## HfCoAs (F-43m)
r²SCAN results
vibrational free energy (50 K): 35 meV/atom
vibrational free energy (100 K): 33 meV/atom
vibrational free energy (200 K): 17 meV/atom
vibrational free energy (298 K): -9 meV/atom
vibrational free energy (600 K): -131 meV/atom
vibrational free energy (1000 K): -351 meV/atom

## MgAg2PbS4 (P-42m)
AM05 results
formation energy: -0.39 eV per atom

## MoO2 (Fm-3m)
OFR2 results
remark: doubtful: it includes the strain energy of another functional's geometry
energy relative to the Pa-3 structure: -51.85 meV/atom

## triclinic CaGe2O5, calcium-site terbium
HSE06 results
remark: further charges may be stable; 4f levels left out
transition level above valence band (+1/0): 4.58 eV
transition level below conduction band (+1/0): 0.04 eV

## HgNpCl3 (P-1)
r2SCAN+rVV10 shifted to the HSE06 gap results
onset of direct absorption at 1 per μm: 2.95 eV
calculated onset above band gap: 0.11 eV
onset of direct absorption at 10 per μm: 3.77 eV
direct absorption at 589 nm: 0.00 per μm
efficiency of an ideal solar cell 0.5 μm thick by direct absorption: 4.9 %

## Co10InRh3Ni2 (Pm)
HSE06 results
calculated band gap: 0.00 eV

## Mg2GeSiP4 (I-4)
DD-r2SCANH with spin-orbit coupling results
calculated band gap: 2.30 eV

## AlTa7N8 (Fm-3m)
r²SCAN results
bulk modulus: 336 GPa

## C7H6AgF3N2O2 (P-1)
r2SCAN+rVV10 results
elastic constant (C24): 1.0 GPa
elastic constant (C25): 1.8 GPa
elastic constant (C26): -0.5 GPa
elastic constant (C34): -4.9 GPa
elastic constant (C35): 0.4 GPa
elastic constant (C36): 1.0 GPa

## Ba3Hg10In (Immm)
r²SCAN results
field gradient Vzz (In): -9.86 ×10²¹ V/m²
field gradient's asymmetry (In): 0.07
quadrupole coupling size (In): 184 MHz
highest NQR line (In): 30.7 MHz

## Pd6AlGe (P4/mmm)
r²SCAN results
resistivity times mean free path along worst axis: 13.2 ×10⁻¹⁶ Ω m²

## I4/mcm Pt3Ge(112) on a R-3m KLaO2(10-14) substrate
r2SCAN+rVV10 results
remark: this method failed a lab check: work of separation
work of separation: 1.34 J/m²

## Ca2YMoO6 (P21/c)
r2SCAN+U results
magnetic moment: 0.10 μB per atom

## Ti6C2O (P4_2/mnm)
r²SCAN results
remark: metallic, and in good metals electrons carry most of the heat
bulk over shear modulus: 1.62
longitudinal sound speed: 8.68 km/s
transverse sound speed: 5.05 km/s
mean sound speed: 5.60 km/s
Debye temperature: 713 K
minimum lattice thermal conductivity: 1.9 W/(m K)

## La2NiN3 (Immm)
r²SCAN results
magnetisation: 0.13 T
spin polarisation at Fermi level: -82 %

## TaRuCoAl9 (R3)
PET-OMat-S (machine-learned potential) results
remark: without LO-TO splitting
highest zone-center phonon: 402 cm⁻¹